DFT results

formula  symmetry  system  method  remark  result  experiment
Y2CoPdO6  P21/c, no. 14  for T = 300 K  r2SCAN+U  -  phonon frequency below which 50% of the heat is carried 67 1/cm; phonon frequency below which 90% of the heat is carried 202 1/cm  -
LaZnAl3  I4mm, no. 107  -  r2SCAN meta-GGA  -  interband contribution to ε2 at 0.5 eV 65; interband contribution to ε2 at 0.75 eV 42; interband contribution to ε2 at 1 eV 43; interband contribution to ε2 at 1.25 eV 39; interband contribution to ε2 at 1.5 eV 29; interband contribution to ε2 at 2 eV 27  -
SrAgP  P63/mmc, no. 194  La(Sr), under the most favorable growth conditions for the defect  r2SCAN with HSE06 band edges  -  formation energy E_f of the defect with charge +1 for a Fermi level at the top of the valence band 0.55 eV  -
Rb2HgSnTe4  I-42m, no. 121  conduction-band electrons  HSE06+SOC  -  300 K Seebeck coefficient when doped to 1e+18 carriers per cubic centimeter -336 uV/K; 300 K Seebeck coefficient when doped to 1e+19 carriers per cubic centimeter -153 uV/K; 300 K Seebeck coefficient when doped to 1e+20 carriers per cubic centimeter -42 uV/K  -
α-zinc molybdate  -  conduction-band electrons  r2SCAN+SOC  The electrons are so heavy that they may hop rather than move in bands, which the calculation assumes  900 K Seebeck coefficient when doped to 1e+18 carriers per cubic centimeter -764 uV/K; 900 K Seebeck coefficient when doped to 1e+19 carriers per cubic centimeter -565 uV/K; 900 K Seebeck coefficient when doped to 1e+20 carriers per cubic centimeter -367 uV/K; 900 K Seebeck coefficient when doped to 1e+21 carriers per cubic centimeter -168 uV/K  -
6H-BaFeO3  P63/mmc, no. 194  -  r2SCAN+U  -  mean atoms-in-molecules (AIM) basin volume for Ba 20.9 Å^3; mean atoms-in-molecules (AIM) basin volume for Fe 6.9 Å^3; mean atoms-in-molecules (AIM) basin volume for O 12.1 Å^3  -
CsKTe  F-43m  -  DFT (PBEsol)  without LO-TO splitting  highest Γ-point phonon frequency 86 1/cm  -
rhodochrosite (MnCO3)  R-3c  -  DFT (PBEsol)  -  maximum local spin moment 4.450 μ_B  ordered moment 5 μB (calcite, for Mn)
TlHg3Sb2Br3  Pbcm, no. 57  -  r2SCAN+rVV10 shifted to the HSE06 gap  -  long-wavelength refractive index 2.79; electronic dielectric constant 7.79; refractive index n (λ = 589 nm) 3.36; optical birefringence (λ → ∞) 0.060; birefringence Δn at 589 nm 0.100; direct absorption onset at α = 1 μm⁻¹ 1.86 eV  -
Rb2Pt(CN)4  Imma  -  r2SCAN meta-GGA  -  2p orbital population per N atom (occupied states) 3.6; centroid of the occupied N 2p PDOS (E_VBM = 0) -2.85 eV  -
CaZrSb2  R3m, no. 160  -  DFT (PBEsol)  -  lowest zone-center optical phonon frequency (negative if imaginary) 112.3 1/cm  -
YPt2In  Fm-3m, no. 225  -  HSE06 hybrid DFT  -  calculated bandgap energy 0.00 eV  -
Sc4AsS4  C2/m, no. 12  uniaxial [100] strain of +1.5%  MACE-MPA-0 (machine-learned potential)  -  energy relative to the unstrained structure 1.349 meV/atom; axial stress under uniaxial loading (tensile positive) 1.391 GPa  -
HgTl2SnI4(010)  C2/m, no. 12  slab thickness = 11.6 Å  DFT (PBEsol)  -  E_vac − E_CBM 3.79 eV  -
monocalcium aluminate  P21/m, no. 11  -  HSE06 hybrid DFT  -  calculated direct gap Eg^dir 6.89 eV  -
La3Pt4Ga2  C2/m, no. 12  -  r2SCAN meta-GGA  -  calculated Eg^SOC 0.00 eV  -
Sc3SnB  Pm-3m, no. 221  -  r2SCAN meta-GGA  -  wavelength of the dip in reflectivity 570 nm; reflectivity at the dip 45 %  -
BaCoRuGe2  I-4m2, no. 119  -  r2SCAN meta-GGA  -  B0 65 GPa  -
Ba2NiAlN3  Pca21  -  r2SCAN meta-GGA  -  density 5.36 g/cm³; ΔE vs. competing phases 52 meV/atom; E_coh 4.68 eV/atom  -
C9H6O4Zn  P21/c, no. 14  -  r2SCAN+rVV10  -  DOS effective mass md* of the conduction band 3.4 m₀; effective density of states at the conduction band edge at 300 K 1.6e+20 cm^-3; E_CB2 − E_CB1 0.00 eV; valence-band hole effective mass 2.3 m₀; hole DOS mass mdh 4.7 m₀; hole effective density of states (Nv) at 300 K 2.6e+20 cm^-3  -
MoSiC2  P63mc, no. 186  -  SevenNet-l3i5 (machine-learned potential)  -  elastic modulus C44 29.44 GPa; VRH Poisson's ratio 0.391; polycrystalline longitudinal sound velocity 8.186 km/s; polycrystalline shear wave velocity 3.467 km/s; θD^el 516.4 K  -
cubic thallium iodide  -  -  HSE06 hybrid DFT  -  calculated bandgap energy 2.21 eV  TlI (Cmcm): band gap 2.79 eV
La2Ir4GaSn3  P-4m2, no. 115  -  r2SCAN meta-GGA  -  formation energy from the elements -0.69 eV/atom  -
Hg4Ti6Ta4O25  P2  (100) surface  r2SCAN+U  -  surface energy γ 0.90 J/m²  -